First-principles data

[r²SCAN] AmMg2FeH8 [P-3m1]: cell volume = 107.9 Å³, number of formula units Z = 1
[r2SCAN+U] La2MgNiO6 [C2/m]: cell volume = 228.0 Å³, number of formula units Z = 2